{"formula": "ZnAgF3", "sg": "#148", "case": "neutral fluorine monovacancy, F-rich", "xc": "r2SCAN", "ΔE_f [eV]": 4.40}
{"formula": "Co16Zr6Ge7", "sg": "#225", "case": "neutral cobalt monovacancy, 32f site at (0.12, 0.12, 0.12), Co-rich conditions", "xc": "r2SCAN", "ΔE_f [eV]": 1.06}
{"formula": "La3In5", "sg": "Cmcm", "case": "neutral In vacancy, site 4c at 0 0.52 0.25, In-rich", "xc": "r2SCAN", "ΔE_f [eV]": 1.29}
{"formula": "β-Ti4Bi2O11", "case": "neutral bismuth monovacancy, Bi-rich", "xc": "r2SCAN", "ΔE_f [eV]": 5.73}
{"formula": "Y2C3N6", "sg": "#12", "case": "neutral carbon monovacancy, under C-rich conditions, 4i site with fractional coordinates 0.33, 0, 0.91", "xc": "r2SCAN", "ΔE_f [eV]": 3.34}
{"formula": "MgB2C2", "sg": "#64", "case": "neutral carbon monovacancy, 8f site at (0, 0.08, 0.77), C-rich conditions", "xc": "r2SCAN", "ΔE_f [eV]": 3.85}
{"formula": "GaIn4Hf2", "sg": "#127", "case": "neutral gallium interstitial, 28-atom simulation cell, with respect to the elemental phases", "xc": "PET-MAD-S 1.6 (machine-learned potential)", "ΔE_f [eV]": 0.56}
{"formula": "ZnAl2O4 spinel", "sg": "Fd-3m", "case": "neutral O vacancy, O-rich", "xc": "r²SCAN+U", "ΔE_f [eV]": 6.43}
{"formula": "Al4CO4", "sg": "#36", "case": "neutral oxygen monovacancy, lattice site 4a (0 0.44 0.7), μ_O at the O-rich limit", "xc": "r2SCAN", "ΔE_f [eV]": 6.71}
{"formula": "HgLiCsSe2", "sg": "#12", "case": "neutral cesium interstitial, 30-atom simulation cell, with respect to the elemental phases", "xc": "PBEsol+D3(BJ)", "remark": "doubtful: it includes the strain energy of another functional's geometry", "ΔE_f [eV]": 0.49}
{"formula": "Sn2TaBa3O9", "sg": "#123", "case": "neutral barium interstitial, 30-atom simulation cell, with respect to the elemental phases", "xc": "r2SCAN", "ΔE_f [eV]": 10.87}
{"formula": "Ga6CoLa", "sg": "#123", "case": "neutral gallium antisite on the lanthanum site, 32-atom simulation cell, with respect to the elemental phases", "xc": "PBEsol", "remark": "doubtful: the cell's symmetry or starting geometry may have kept it from a lower structure", "ΔE_f [eV]": 3.77}